At the r2SCAN shifted to the HSE06 gap+SOC level, FrZnF3 (space group Pm-3m) shows an energy at which direct absorption first reaches 10 per micrometre of 7.46 eV, an α at 589 nm (direct transitions only) of 0.00 per μm and a photovoltaic efficiency limit of a 0.5 μm film from direct optical transitions of 0.0 %.
According to LDA, hexagonal Mg-Pd compound Mg5Pd (space group P-62m) has an average DOS within approximately ±0.2 eV of the Fermi level of 0.370 states/eV per atom.
At the r2SCAN shifted to the HSE06 gap level, monoclinic MgH4C4O6 (space group C2/c) shows an energy at which direct absorption first reaches 1 per micrometre of 6.07 eV, a calculated offset of the absorption onset above the band gap of 0.03 eV, an energy at which direct absorption first reaches 10 per micrometre of 6.38 eV, an α at 589 nm (direct transitions only) of 0.00 per μm and a photovoltaic efficiency limit of a 0.5 μm film from direct optical transitions of 0.0 %.
According to r²SCAN, monoclinic scandium iron carbide (Sc2Fe17C2) (space group C2/m) has a density of states at the Fermi energy of 0.41 per eV per atom.
According to r²SCAN, tetragonal ordered ZnTe0.5S0.5 (space group P-4m2) has a rate of change of the band gap with pressure of 27.6 meV/GPa, a calculated volumetric deformation potential of the energy gap of -1.68 eV, a calculated V(∂E_g^dir/∂V) of -1.68 eV and a bulk modulus under hydrostatic loading of 61.1 GPa.
At the rVV10 level, an atomically thin sheet of orthorhombic Sc2O2ClBr (space group Pmm2) (3L) (remark: doubtful) shows a surface ionization potential (IP) of 7.49 eV.
According to BLYP, the (010) facet of orthorhombic NaAgN2O4 (space group Fdd2) (8.3 Å slab) (remark: doubtful: it includes the strain energy of another functional's geometry) has a surface energy σ of 0.20 J m-2.
According to MACE-MPA-0 (machine-learned potential), tetragonal Nb-W compound Nb5W (space group P4/mmm) has a ΔH_f of 0.00 eV atom⁻¹.
According to HSE06, triclinic C12H20MgN2 (space group P-1) has a calculated direct gap E_g^dir of 2.62 eV and a calculated band gap with SOC of 2.59 eV.
At the r²SCAN level, the (010) facet of monoclinic titanium niobium carbide (TiNb2C3) (space group C2/m) (terminated by TiNbC2 over Nb2C2) shows a change in distance of the outermost Ti atoms from the slab midplane on relaxation of -0.20 Å, a change in distance of the outermost Nb atoms from the slab midplane on relaxation of -0.18 Å and a change in distance of the outermost C atoms from the slab midplane on relaxation of -0.05 Å.
At the r2SCAN+rVV10 shifted to the HSE06 gap level, CsRbGeSeS2 (space group C2/m) shows a refractive index at 589 nm for light polarized along b of 1.95, a refractive index at 589 nm at 16° to the c axis of 2.08 and a refractive index at 589 nm in a direction 21° from the a axis of 2.12.
At the r²SCAN level, K3Ti(O2)2F3 (space group Cmcm) shows an E_hull of 68 meV per atom, a cohesive energy of the solid of 4.39 eV atom⁻¹ and a mass density of 2.81 g/cm^3.